Calculated properties

LaPu2I6 (space group C2/m) by r2SCAN+rVV10 -> E_hull 46 meV atom⁻¹, atomization energy per atom 3.71 eV/atom, electronic DOS g(EF) 0.64 per eV per atom, γ_bare 13.68 mJ/(mol K²), mass density 6.54 g cm⁻³, energy of formation including the spin-orbit interaction -1.385 eV/atom
Ta4MoS10 (space group Cm) by r2SCAN+rVV10 -> E_hull 0.0 meV atom⁻¹, atomization energy per atom 5.84 eV/atom, electronic DOS g(EF) 0.23 per eV per atom, γ_bare 8.1 mJ/(mol K²), mass density 6.56 g cm⁻³, energy of formation including the spin-orbit interaction -1.163 eV/atom
Ni2SiP (space group P21/c, no. 14) by r2SCAN -> E_hull 47 meV atom⁻¹, atomization energy per atom 4.77 eV/atom, electronic DOS g(EF) 0.41 per eV per atom, γ_bare 3.84 mJ/(mol K²), mass density 6.06 g cm⁻³
PbCu2Y (space group Fm-3m, no. 225) by PBEsol -> lowest zone-center optical phonon frequency (negative if imaginary) 106.4 1/cm, coefficient of linear expansion at room temperature averaged over the three principal axes 18.21 10⁻⁶/K, average Grüneisen parameter at room temperature 2.087, Cp (300 K) 101.52 J/(mol K), S(298.15 K) 177.20 J/(mol K)
Cu2La2Ge3 (space group Cmcm, no. 63) by r2SCAN -> E_hull 59 meV atom⁻¹, atomization energy per atom 4.58 eV/atom, electronic DOS g(EF) 0.20 per eV per atom, γ_bare 3.22 mJ/(mol K²), mass density 7.22 g cm⁻³
Ga3Cr4Mo2C3 (space group C2/c, no. 15) by r2SCAN -> E_hull 19 meV atom⁻¹, atomization energy per atom 4.82 eV/atom, electronic DOS g(EF) 0.52 per eV per atom, γ_bare 14.6 mJ/(mol K²), mass density 7.44 g cm⁻³
ZrAg2Sr2S5 (space group C2/m, no. 12) by r2SCAN -> S_vib at 50 K 61 J/(mol K), S_vib at 100 K 147 J/(mol K), S_vib at 200 K 281 J/(mol K), S_vib at 298 K 372 J/(mol K), S_vib at 600 K 541 J/(mol K), S_vib at 1000 K 667 J/(mol K)
PtZnF6 (space group R-3, no. 148) by r2SCAN, harmonic, at constant volume -> harmonic heat capacity CV at 298 K (r2SCAN) 163.2 J/(mol K)